HISS gives ordered Sn0.4Ge0.6S0.2Se0.8 (space group R3m, no. 160) (remark: doubtful: it relaxed to a cell whose proportions differ from the given one's by over 8%) a cell volume (hexagonal axes, 30 atoms) of 751.1 Å³.

PBEsol predicts that B7As2Sb5 (space group R3m, no. 160) has a cell volume (hexagonal axes) of 697.4 Å³, a number of formula units Z of 3 and a volume per atom of 16.60 Å³.

PET-OMAD-S (machine-learned potential) gives ZnGeN2 (space group R-3m) a volume of the unit cell (hexagonal axes) of 113.6 Å³ and a number of formula units Z of 3.

r²SCAN predicts that CaMnTiN3 (space group Cm, no. 8) has a unit cell volume (Z = 2) of 137.0 Å³ and a volume per atom of 11.42 Å³.

LDA gives magnesium germanium nitride (space group R-3m, no. 166) a volume of the conventional unit cell (hexagonal axes, Z = 3) of 110.6 Å³.

PBEsol predicts that HfTiO4 (space group P2/c) has a conventional cell volume (12 atoms) of 151.5 Å³ and a volume per atom of 12.62 Å³.

r²SCAN+rVV10 predicts that NiZr2Se6 (space group C2/m, no. 12) has a unit cell volume of 419.0 Å³ and a number of atoms in the cell of 18.

BLYP gives Ti3Co2Ga3 (space group P-62m) a conventional cell volume (Z = 1) of 121.2 Å³ and a volume per atom of 15.15 Å³.

TM gives rutile niobium(IV) oxide a unit-cell volume (Z = 2) of 71.01 Å³.

PBEsol gives MnCo4Pd4 (space group I4/mmm) a unit cell volume (Z = 2) of 230.1 Å³ and a volume per atom of 12.78 Å³.

r²SCAN+rVV10 gives Mn2SCl2 (space group P-3m1, no. 164) a unit-cell volume of 101.4 Å³ and a number of atoms in the cell of 5.

r²SCAN+rVV10 gives Mg6SbAsN2 (space group Fm-3m) a volume of the conventional unit cell (Z = 4) of 621.6 Å³ and a volume per atom of 15.54 Å³.

r²SCAN+rVV10 gives C6H18SSi2 (space group C2/c, no. 15) a volume of the unit cell of 1063 Å³, a number of formula units Z of 4 and a volume per atom of 9.840 Å³.

PET-OMat-S (machine-learned potential) gives AuCu6In2 (space group C2/m, no. 12) a cell volume of 264.8 Å³ and a number of formula units Z of 2.

HSE06 predicts that magnesium gallium selenide (space group P-42m, no. 111) has a unit-cell volume of 179.0 Å³ and a number of atoms in the cell of 7.

SevenNet-l3i5 (machine-learned potential) predicts that NaAg2AsS4 (space group I-42m) has a conventional cell volume (Z = 2) of 386.4 Å³.

r²SCAN gives Mg3In2Ga (space group Cmmm) a conventional cell volume (Z = 4) of 511.7 Å³ and a volume per atom of 21.32 Å³.

r²SCAN gives L12 ScPt3 (space group Pm-3m, no. 221) a volume of the unit cell (Z = 1) of 62.96 Å³ and a volume per atom of 15.74 Å³.

N12 gives ordered In0.4Ga0.6As0.6P0.4 (space group R3m, no. 160) a unit cell volume (hexagonal axes) of 705.5 Å³, a number of atoms in the cell of 30 and a volume per atom of 23.52 Å³.

PET-OMat-S (machine-learned potential) gives TaNb2Mo3 (space group Cmmm, no. 65) a unit cell volume of 202.9 Å³ and a number of formula units Z of 2.

r²SCAN+rVV10 predicts that K2AgCuO4 (space group Amm2, no. 38) has a volume of the unit cell (16 atoms) of 279.2 Å³ and a volume per atom of 17.45 Å³.

r²SCAN predicts that Hf2B (space group Pmn21, no. 31) has a volume of the conventional unit cell of 193.0 Å³ and a number of atoms in the cell of 12.

PBEsol gives iron monoantimonide (space group P63/mmc, no. 194) a volume of the unit cell (Z = 2) of 66.84 Å³ and a volume per atom of 16.71 Å³.

r²SCAN gives Sr2ZrO2Se2 (space group I4/mmm, no. 139) a volume of the unit cell (Z = 2) of 288.2 Å³.